First-principles data

PBE predicts that NbC on nitride planes Al·Al·Al·Al·Al·Al·Al·Al·Al·Al·Al·Al·Al·Al on GaN at −0.5% strain (remark: planes in order from the GaN) has a sheet carrier density of 20.7 10¹²/cm², a barrier height (mean) of 1.84 eV, a smallest buckling amplitude among the nitride planes of 0.58 angstrom, a 2DEG depth of 12.1 angstrom and a sub-band separation of 0.330 eV.
LDA gives NbN on GaN with an interlayer of nine aluminum nitride planes followed by one indium nitride plane (strain −0.4%, indium in plane no. 5 of the channel) (remark: planes in order from the GaN) a sheet carrier density of 19.4 10¹²/cm², a barrier height (mean) of 2.08 eV, a smallest buckling amplitude among the nitride planes of 0.55 angstrom, a 2DEG depth of 9.60 angstrom and a sub-band separation of 0.880 eV.
PBE predicts that Sc on nitride planes Al·Al·Al·Al·Al·Al·Al·Al·Al·Al·Ga·Ga on GaN at −2% strain, In in channel plane 3 (remark: planes in order from the GaN) has a sheet carrier density of 21.8 10¹²/cm², a barrier height (mean) of 1.91 eV, a smallest buckling amplitude among the nitride planes of 0.61 angstrom, a 2DEG depth of 5.97 angstrom and a sub-band separation of 1.14 eV.
PBEsol predicts that the +0.5%-strained AlN/GaN heterojunction with a 14 ML barrier and a top contact of TiC (remark: planes in order from the GaN) has a sheet carrier density of 22.4 10¹²/cm², a barrier height (mean) of 1.91 eV, a smallest buckling amplitude among the nitride planes of 0.56 angstrom, a 2DEG depth of 11.5 angstrom and a sub-band separation of 0.323 eV.